Crystal & Symmetry & Functional & Result \\
\hline
MnCoZnGa intermetallic & I4̄2m, #121 & r²SCAN & quadrupole coupling size (Ga) 3.30 MHz; highest NQR line (Ga) 1.74 MHz \\
vanadium molybdenum selenide (VMoSe₄) & P6̄m2, #187 & BEEF-vdW & lowest optical phonon at the zone centre (negative if imaginary) 18.87 cm⁻¹ \\